DFT results

Task: estimate the r²SCAN result for Pu$_{2}$Hf$_{2}$O$_{5}$S$_{2}$ (I4/mmm, No. 139).
Answer: energy above hull 9 meV/atom, cohesive energy 6.84 eV/atom, states at Fermi level 0.06 per eV per atom, unenhanced Sommerfeld coefficient 1.6 mJ/(mol K²), density 8.77 g/cm³ and formation energy with spin-orbit coupling -3.238 eV/atom

Q: What does PBEsol+DMFT give for CrMn$_{2}$Si(110) (Fm$\bar{3}$m, No. 225) (5.9-Å-thick slab)?
A: The electronic heat capacity coefficient γ is 31.172 mJ/(mol K²).

Q: What does r²SCAN give for Ag$_{5}$In (Cmmm, No. 65)?
A: The energy above hull is 7 meV/atom, the cohesive energy is 2.82 eV/atom, the states at Fermi level is 0.28 per eV per atom, the unenhanced Sommerfeld coefficient is 3.90 mJ/(mol K²) and the density is 10.06 g/cm³.

Task: estimate the r²SCAN result for BaAu$_{2}$In$_{2}$ (Pnma, No. 62).
Answer: energy above hull 0.0 meV/atom, cohesive energy 3.39 eV/atom, states at Fermi level 0.55 per eV per atom, unenhanced Sommerfeld coefficient 6.50 mJ/(mol K²), density 9.63 g/cm³ and formation energy with spin-orbit coupling -0.667 eV/atom

Q: What does r²SCAN give for Sr2TaIr4Ge3 (P-4m2)?
A: The energy above hull is 80 meV/atom, the cohesive energy is 5.82 eV/atom, the states at Fermi level is 0.54 per eV per atom, the unenhanced Sommerfeld coefficient is 12.8 mJ/(mol K²), the density is 11.59 g/cm³ and the formation energy with spin-orbit coupling is -0.639 eV/atom.

Task: estimate the r²SCAN result for Y$_{4}$N$_{2}$S$_{3}$ (C2/m, No. 12).
Answer: vibrational entropy (50 K) 14.4 J/(mol K), vibrational entropy (100 K) 61.2 J/(mol K), vibrational entropy (200 K) 155.7 J/(mol K), vibrational entropy (298 K) 228.6 J/(mol K), vibrational entropy (600 K) 372.6 J/(mol K) and vibrational entropy (1000 K) 485.1 J/(mol K)

Q: What does PBEsol+DMFT give for Sc$_{3}$HfCo$_{4}$ (Pmmm, No. 47) (+1.5% biaxial strain in (001), no Poisson relaxation)?
A: The electronic heat capacity coefficient γ is 24.688 mJ/(mol K²).

Q: What does r²SCAN give for Ca$_{3}$PdAl$_{3}$Si$_{2}$ (P$\bar{6}$2m, No. 189)?
A: The energy above hull is 12 meV/atom, the cohesive energy is 4.00 eV/atom, the states at Fermi level is 0.35 per eV per atom, the unenhanced Sommerfeld coefficient is 7.47 mJ/(mol K²) and the density is 3.35 g/cm³.

Experimentally, HfN (cubic, Fm-3m) has a standard entropy of 45.2 J/(mol K) (298 K).
Task: estimate the r²SCAN, harmonic result for HfN (P6$_{3}$/mmc, No. 194).
Answer: vibrational entropy at 298 K by r2SCAN 42.0 J/(mol K), highest phonon at Γ without the LO shift by r2SCAN 585 cm⁻¹, most imaginary phonon (negative, or 0 if there is none) by r2SCAN 0 cm⁻¹, lowest optical phonon at Γ (negative if imaginary) by r2SCAN 81 cm⁻¹, mean phonon frequency by r2SCAN 339 cm⁻¹ and zero-point energy by r2SCAN 63.1 meV per atom

Q: What does r²SCAN+rVV10 give for Sr$_{2}$AgAs$_{2}$ (C2/m, No. 12)?
A: The energy above hull is 87 meV/atom, the cohesive energy is 3.62 eV/atom, the states at Fermi level is 0.015 per eV per atom, the unenhanced Sommerfeld coefficient is 0.15 mJ/(mol K²) and the density is 5.44 g/cm³.

Task: estimate the PBEsol+DMFT result for Co$_{2}$NiZnN (P4/mmm, No. 123).
Answer: electronic heat capacity coefficient γ 37.220 mJ/(mol K²)

Task: estimate the PBEsol result for Cr3Si-type Nb$_{3}$Rh.
Answer: mean linear thermal expansion coefficient at 300 K 5.659 10⁻⁶/K, mean Grüneisen parameter at 300 K 1.544, heat capacity at constant pressure at 300 K 97.64 J/(mol K) and entropy at 298.15 K 133.72 J/(mol K)

In experiments on UAl4 (Imma), the density is 6 g/cm³ (293 K) and the formation enthalpy is -129.7 kJ/mol, or -0.2689 eV/atom.
Task: estimate the r²SCAN result for UAl$_{4}$ (Imma, No. 74).
Answer: energy above hull 0.0 meV/atom, cohesive energy 4.20 eV/atom, states at Fermi level 0.33 per eV per atom, unenhanced Sommerfeld coefficient 3.95 mJ/(mol K²), density 6.04 g/cm³ and formation energy with spin-orbit coupling -0.233 eV/atom

Q: What does r²SCAN give for Y$_{7}$Zn$_{3}$ (Amm2, No. 38)?
A: The energy above hull is 117 meV/atom, the cohesive energy is 3.45 eV/atom, the states at Fermi level is 1.03 per eV per atom, the unenhanced Sommerfeld coefficient is 24.2 mJ/(mol K²) and the density is 5.09 g/cm³.

Task: estimate the r²SCAN result for Ti2RhAu (P4/mmm).
Answer: energy above hull 48 meV/atom, cohesive energy 5.16 eV/atom, states at Fermi level 0.75 per eV per atom, unenhanced Sommerfeld coefficient 7.12 mJ/(mol K²), density 10.37 g/cm³ and formation energy with spin-orbit coupling -0.615 eV/atom

Task: estimate the r²SCAN result for ScZnGa (Imm2).
Answer: energy above hull 43 meV/atom, cohesive energy 3.35 eV/atom, states at Fermi level 0.45 per eV per atom, unenhanced Sommerfeld coefficient 3.15 mJ/(mol K²) and density 5.76 g/cm³